Q: What does MACE-MPA-0+D3(BJ) (machine-learned potential) give for Sc$_{5}$GaN$_{6}$ (space group #187)?
A: The cell volume (Z = 1) is 153.3 Å³ and the volume per atom is 12.78 Å³.

Task: estimate the r2SCAN+U+rVV10 result for Cs$_{5}$CrCl$_{8}$ (space group #65).
Answer: conventional cell volume (Z = 2) 1207 Å³ and volume per atom 43.11 Å³